Computed values

MS-PBEl gives Hf4AgZnN2 in P-6m2, no. 187 a volume of the conventional unit cell (Z = 1) of 125.5 Å³.

PET-OMAD-S (machine-learned potential) predicts that ordered In0.25Sc0.75N in R3m, no. 160 has a unit cell volume (hexagonal axes, 24 atoms) of 347.7 Å³.

MACE-MPA-0 (machine-learned potential) gives ordered AlP0.5As0.5 in Pmn2_1, no. 31 a conventional cell volume of 353.6 Å³ and a number of atoms in the cell of 16.

HSEsol predicts that type-I clathrate Ba4Au3Ge20 has a unit cell volume (Z = 2) of 1237 Å³.

DFT-PBEsol gives InGa4P2As3 in Imm2, no. 44 a conventional cell volume of 453.0 Å³ and a number of formula units Z of 2.

PBEsol+U predicts that Zn3BeN2O in P4/mmm, no. 123 has a unit-cell volume of 67.29 Å³, a number of atoms in the cell of 7 and a volume per atom of 9.613 Å³.

r2SCAN+rVV10 gives Cs4VPo4 in P4_2/nmc, no. 137 a unit cell volume (18 atoms) of 921.4 Å³ and a volume per atom of 51.19 Å³.

DFT-r2SCAN predicts that dizirconium silicide in P4/nmm, no. 129 has a cell volume (6 atoms) of 117.8 Å³ and a volume per atom of 19.63 Å³.

MS-B86bl gives Ca2MgPt4Ge3 in P-4m2, no. 115 a conventional cell volume (10 atoms) of 189.9 Å³.

PET-MAD-S 1.6 (machine-learned potential) predicts that ScGa2In3N6 in Cm, no. 8 has a unit cell volume (Z = 2) of 334.0 Å³.

revPBE gives osmium digermanide in C2/m, no. 12 a cell volume V of 195.1 Å³ and a number of atoms in the cell of 12.

rVV10 predicts that V3Te2 in I4/mmm, no. 139 has a unit cell volume of 199.8 Å³, a number of atoms in the cell of 10 and a volume per atom of 19.98 Å³.

optB88-vdW predicts that Zr4In3 in P6/mmm, no. 191 has a volume of the unit cell (7 atoms) of 155.7 Å³.

DFT-PBEsol gives GaAl5As6 in P-4m2 a unit cell volume (12 atoms) of 274.7 Å³.

LAK predicts that VSn in R-3m, no. 166 has a cell volume V (hexagonal axes, 6 atoms) of 111.5 Å³ and a volume per atom of 18.58 Å³.

r2SCAN+rVV10 gives KCuTe in P6_3/mmc, no. 194 a cell volume (Z = 2) of 168.1 Å³.

r2SCAN+rVV10 gives CsBrF2 in R-3m, no. 166 a unit cell volume (hexagonal axes, Z = 3) of 270.6 Å³ and a volume per atom of 22.55 Å³.

r2SCAN+rVV10 gives K2SbOF5 in Cm a unit cell volume of 267.5 Å³, a number of atoms in the cell of 18 and a volume per atom of 14.86 Å³.

DFT-r2SCAN predicts that Sc2OSe2 in C2/m, no. 12 has a volume of the unit cell of 405.6 Å³, a number of formula units Z of 4 and a volume per atom of 20.28 Å³.

PET-MAD-S 1.6 (machine-learned potential) predicts that PbSnSTe in R3m has a cell volume V (hexagonal axes) of 357.5 Å³ and a number of atoms in the cell of 12.

DFT-r2SCAN gives Ba3Sr3Ir3Al2Ga in Cm, no. 8 a unit cell volume of 842.6 Å³ and a number of atoms in the cell of 24.

r2SCAN+rVV10 gives LaSb2 in I4/mmm a volume of the conventional unit cell (6 atoms) of 203.3 Å³.

DFT-HSE06 predicts that B4P2AsSb in P-4m2, no. 115 has a unit-cell volume of 107.9 Å³ and a number of atoms in the cell of 8.

AM05 predicts that orthorhombic PtSi in Pnma has a unit-cell volume (8 atoms) of 118.2 Å³ and a volume per atom of 14.78 Å³.